Formula & Symmetry & System & Theory & Remark & Result \\
\hline
Y$_7$LaO$_{12}$ (001) & No. 15 & Y$_4$O$_6$-terminated, with O beneath, from the bulk band edges & hybrid DFT (HSE06) & - & surface electron affinity 0.23 eV \\
InAu$_4$Pd$_4$ & No. 139 & - & DFT (r2SCAN) & metallic, and in good metals electrons carry most of the heat & bulk over shear modulus 4.39; longitudinal sound speed 3.75 km/s; transverse sound speed 1.57 km/s; mean sound speed 1.77 km/s; Debye temperature 207 K; minimum lattice thermal conductivity 0.59 W/(m K) \\
HfZrIn & P63/mmc & - & revTPSS & doubtful: it includes the strain energy of another functional's geometry & formation energy -0.24 eV per atom \\
Cd$_2$CaAs$_2$ & No. 164 & electrons in the conduction band & HSE06 + SOC & - & highest power factor over relaxation time (300 K) 2.6 ×10¹⁰ W/(m K² s); highest power factor over relaxation time (600 K) 9.9 ×10¹⁰ W/(m K² s); highest power factor over relaxation time (900 K) 25 ×10¹⁰ W/(m K² s) \\
CuZn2AlTe4 & I-42m & In on Zn's site & hybrid DFT (HSE06) & - & transition level above valence band (+1/-1) 1.70 eV; transition level below conduction band (+1/-1) 0.56 eV \\
indium tribromide & - & 2D sheet & hybrid DFT (HSE06) & - & theoretical band gap 4.23 eV \\
CaAlO$_4$B (010) & No. 37 & - & band alignment in G0W0 (on r2SCAN's bands) & - & surface ionisation energy by G0W0 at the most stable face 8.59 eV; surface electron affinity by G0W0 at the most stable face 0.55 eV \\
Ti$_3$PbBa$_4$O$_{12}$ & No. 6 & - & DFT (PBEsol) & - & net magnetic moment 0.00 μB per atom \\